Within DFT (PBE), Al2AsSb in No. 115 ((001)-plane biaxial strain: +2%) is found to have a lowest Γ-point phonon frequency excluding acoustic modes (imaginary reported as negative) of 82.39 cm^-1.
Within DFT (PBE), tetragonal Fe2As in P4/nmm is found to have a largest atomic magnetic moment of 2.23 Bohr magnetons, a net magnetization of 0.00 T, a modulus of the electron spin polarization P(E_F) of 0.0 % and a FM stabilisation energy against the most favourable competing order of -4 meV per magnetic atom. In experiments on it, the ordered moment is 1.28 μB (for Fe, 290 K, Fe I site).
Within PBE+D3(BJ), AgIn in No. 187 is found to have a lowest Γ-point phonon frequency excluding acoustic modes (imaginary reported as negative) of 76.38 cm^-1.
LiLuO2 in No. 141 was studied in DFT (PBE), where its total magnetic moment per atom equals 0.00 μB per atom.
beta-LiRhO2 (temperature: 300) was studied in Boltzmann equation in r2SCAN, where its mean relative spectral width of the phonon modes at 300 K from Boltzmann transport theory at the r²SCAN level equals 8.5 %.
Within DFT (r2SCAN), Ca2Pd2Ge in Fdd2 is found to have a formation energy per atom of -0.82 eV/atom.
NiAlSi in No. 216 was studied in DFT (PBEsol), where its electrical resistivity of a square nanowire 8 nm wide at 300 K equals 14.8 μΩ-cm and its phonon-limited resistivity–density product at 300 K equals 30.0 μΩ cm g/cm³.
Within DFT (PBEsol), CaGe in No. 63 is found to have an electronic density of states near the Fermi level (within about 0.2 eV) of 0.438 states/eV per atom, a mean Fermi speed of 4.244 10⁵ m/s, an arithmetic mean of the Voigt and Reuss shear moduli of 36.79 GPa, a Young's modulus E in the Hill approximation of 88.96 GPa, a Voigt-Reuss-Hill Poisson ratio ν_VRH of 0.209 and a longitudinal wave speed c_L in a polycrystal of 5.068 km s⁻¹.